Computed values

According to r²SCAN with HSE06 band edges, zirconium replacing scandium (Zr_{Sc}) in monoclinic B4Ba2O11Sc2 (C2/c, No. 15) (4c site (0.25, 0.25, 0)) (remark: further charges may be stable) has an E(+1/0) - E_VBM of 4.40 eV and an E_CBM - E(+1/0) of 0.92 eV.

At the DFT-HSE06 level, niobium replacing molybdenum (Nb_{Mo}) in tetragonal Al2MoO6 (P42/mnm, No. 136) (remark: further charges may be stable) shows an E(0/-1) - E_VBM of 0.30 eV and an E_CBM - E(0/-1) of 1.90 eV.

According to DFT-HSE06, a calcium-on-aluminum antisite defect (Ca_{Al}) in monoclinic monocalcium aluminate (CaAl2O4) (P21/m, No. 11) (at (0.35, 0.25, 0.87) on a 2e lattice site) (remark: further charges may be stable) has an E(0/-1) - E_VBM of 0.79 eV and an E_CBM - E(0/-1) of 6.09 eV.

At the r²SCAN with HSE06 band edges level, a selenium-on-nitrogen antisite defect (Se_{N}) in tetragonal Li8N2Se (I41md, No. 109) shows an E(+1/0) - E_VBM of 2.99 eV and an E_CBM - E(+1/0) of 0.01 eV.

According to DFT-HSE06, the rubidium self-interstitial (Rb_{i}) in orthorhombic Pd3Rb2Se4 (Fddd, No. 70) (remark: further charges may be stable) has an E(+1/0) - E_VBM of 1.52 eV and an E_CBM - E(+1/0) of 0.11 eV.

At the r²SCAN with HSE06 band edges level, a vacant sulfur site (Va_{S}) in rhombohedral CdGaPS (R3m, No. 160) shows an E(+2/0) - E_VBM of 0.49 eV and an E_CBM - E(+2/0) of 1.64 eV.

According to r²SCAN with HSE06 band edges, nitrogen replacing oxygen (N_{O}) in rhombohedral silicon oxide phosphate (Si5O(PO4)6) (R-3, No. 148) (Wyckoff site 18f, x = 0.02, y = 0.82, z = 0.41) has an E(+1/0) - E_VBM of 0.13 eV, an E_CBM - E(+1/0) of 7.71 eV, an E(0/-1) - E_VBM of 2.63 eV and an E_CBM - E(0/-1) of 5.21 eV.

According to r²SCAN with HSE06 band edges, interstitial Au in MgO (Fm-3m) (remark: further charges may be stable) has an E(0/-1) - E_VBM of 5.38 eV and an E_CBM - E(0/-1) of 1.16 eV.

According to DFT-r2SCAN, carbon replacing oxygen (C_{O}) in melt-quenched amorphous HfO (atomic ratio Hf:O = 33.3:66.7) (mean value for the sites sampled) (remark: the same calculation in HSE06 failed its lab check; a learned potential made the glass) has an E(+2/+1) - E_VBM of 2.05 eV, an E(+1/0) - E_VBM of 2.27 eV, an E(0/-1) - E_VBM of 2.54 eV, an E(-1/-2) - E_VBM of 2.48 eV, an E(+2/0) - E_VBM of 2.16 eV and an E(+1/-1) - E_VBM of 2.41 eV.

At the PBE0 level, the yttrium–tungsten complex (Y_{Zr}–W_{Hf}) in ordered Hf0.5Zr0.5O2 (Pc, No. 7) (ordered mixed crystal) (remark: some electrons of W_Hf–Y_Zr(-5) may be the host's own; some electrons of W_Hf–Y_Zr(-7) may be the host's own; W_Hf–Y_Zr(-7) may not be converged) shows an E(-5/-7) - E_VBM of 5.96 eV.

According to DFT-HSE06, carbon replacing phosphorus (C_{P}) in tetragonal BeMgP4Si2 (I-4, No. 82) (remark: further charges may be stable) has an E(+1/0) - E_VBM of 0.09 eV, an E_CBM - E(+1/0) of 1.89 eV, an E(0/-1) - E_VBM of 0.25 eV and an E_CBM - E(0/-1) of 1.72 eV.

According to r²SCAN with HSE06 band edges, Sb on Ge's site in Y3CuGeS7 (P63) has an E(+1/0) - E_VBM of 1.58 eV, an E_CBM - E(+1/0) of 1.27 eV, an E(0/-1) - E_VBM of 1.76 eV and an E_CBM - E(0/-1) of 1.10 eV.

At the DFT-HSE06 level, interstitial H in Ba2BiTaO6 (C2/m) (remark: The perfect crystal gains by a distortion that a defect or a carrier set off in another calculation, so it is probably unstable at 0 K, and these numbers are for the undistorted form) shows an E(+1/-1) - E_VBM of 2.33 eV and an E_CBM - E(+1/-1) of 1.20 eV.

According to r²SCAN+rVV10 with HSE06 band edges, a vacant potassium site (Va_{K}) in orthorhombic As2InK2Li (Cmce, No. 64) (at (0.25, 0.18, 0.25) on a 8e lattice site) has an E(0/-1) - E_VBM of 0.07 eV and an E_CBM - E(0/-1) of 1.35 eV.

According to DFT-HSE06, interstitial Pd in Ta2Pd3Se8 (Pbam) (remark: further charges may be stable) has an E(+1/0) - E_VBM of 0.55 eV and an E_CBM - E(+1/0) of 0.68 eV.

At the r²SCAN with HSE06 band edges level, the germanium self-interstitial (Ge_{i}) in orthorhombic Ga2GeO5 (Cmcm, No. 63) (remark: further charges may be stable) shows an E(+2/+1) - E_VBM of 4.48 eV, an E_CBM - E(+2/+1) of 0.07 eV, an E(+1/0) - E_VBM of 4.53 eV and an E_CBM - E(+1/0) of 0.02 eV.

At the r²SCAN with HSE06 band edges level, antimony replacing germanium (Sb_{Ge}) in low-temperature Ge3Ru2 (Wyckoff position 8d at (0.07, 0.22, 0.96)) shows an E(+1/0) - E_VBM of 0.86 eV and an E_CBM - E(+1/0) of 0.01 eV.

According to r²SCAN+rVV10 with HSE06 band edges, the hydrogen interstitial (H_{i}) in bulk Janus 3R-molybdenum sulfide selenide (remark: further charges may be stable) has an E(+1/0) - E_VBM of 0.95 eV and an E_CBM - E(+1/0) of 0.43 eV.

According to DD-RSH-CAM, a zinc-on-indium antisite defect (Zn_{In}) in monoclinic Ag2In2S5Zn (Cm, No. 8) (Wyckoff position 2a (0.81, 0, 0.8)) has an E(0/-1) - E_VBM of 0.11 eV and an E_CBM - E(0/-1) of 1.59 eV.

According to DFT-HSE06, the oxygen self-interstitial (O_{i}) in orthorhombic lanthanum yttrium oxide (remark: further charges may be stable) has an E(0/-2) - E_VBM of 2.26 eV and an E_CBM - E(0/-2) of 4.07 eV.

At the r²SCAN+rVV10 with HSE06 band edges level, bromine replacing selenium (Br_{Se}) in monoclinic AsSe2 (C2, No. 5) (4c site (0.17, 0.79, 0.85)) shows an E(+1/0) - E_VBM of 0.99 eV, an E_CBM - E(+1/0) of 0.78 eV, an E(0/-1) - E_VBM of 1.35 eV and an E_CBM - E(0/-1) of 0.42 eV.

At the r²SCAN+rVV10 with HSE06 band edges level, an antimony-on-aluminum antisite defect (Sb_{Al}) in rhombohedral ordered Ga0.5Al0.5Sb (R3m, No. 160) shows an E(+2/+1) - E_VBM of 0.46 eV, an E_CBM - E(+2/+1) of 0.59 eV, an E(+1/0) - E_VBM of 0.86 eV and an E_CBM - E(+1/0) of 0.18 eV.

At the PBE0 level, the nitrogen–germanium complex (N_{O}–Ge_{Ga}) in beta-gallium oxide shows an E(+2/+1) - E_VBM of 1.44 eV and an E(+1/0) - E_VBM of 2.16 eV.

According to r²SCAN with HSE06 band edges, aluminum replacing zinc (Al_{Zn}) in alpha-As2BaZn2 (4c site (0.05, 0.25, 0.62)) (remark: further charges may be stable) has an E(+1/0) - E_VBM of 0.77 eV and an E_CBM - E(+1/0) of 0.01 eV.